DFT results

HfNiGa (space group P-62m) | PET-OMat-S (machine-learned potential) | unit cell volume 139.1 Å³ | number of formula units Z 3 | volume per atom 15.45 Å³
Bi3ZrIr4O14 (space group R-3m) | GGA-PBEsol | unit cell volume (hexagonal axes, Z = 3) 795.3 Å³ | volume per atom 12.05 Å³
SbAsSe3 (space group P21/c) | HSE06+D3 | unit cell volume (20 atoms) 499.6 Å³
CsErO2 (space group Pbca) | r2SCAN+rVV10 | unit cell volume (Z = 16) 1428 Å³
Ca4ZrTa3N8 (space group R-3m) | r²SCAN | unit cell volume (hexagonal axes) 589.9 Å³ | number of formula units Z 3
Ga3AlAs4 (space group I-42m) | r²SCAN | unit cell volume 364.6 Å³ | number of formula units Z 2 | volume per atom 22.79 Å³
YFe6Ge6 (space group Cmcm) | GGA-PBE | unit cell volume (52 atoms) 739.4 Å³
BaSeS2 (space group P-421m) | r2SCAN+rVV10 | unit cell volume 203.2 Å³ | number of atoms in the cell 8 | volume per atom 25.40 Å³
Au3GaAl2 (space group P21/m) | r²SCAN | unit cell volume (Z = 2) 206.6 Å³
Cs3Cl2Br (space group Immm) | PET-OMat-S+D3(BJ) (machine-learned potential) | unit cell volume (12 atoms) 531.9 Å³
ScP5 (space group P21/m) | r²SCAN | unit cell volume (Z = 2) 224.6 Å³
ErAu2 (space group I4/mmm) | MS2 | unit cell volume (Z = 2) 117.7 Å³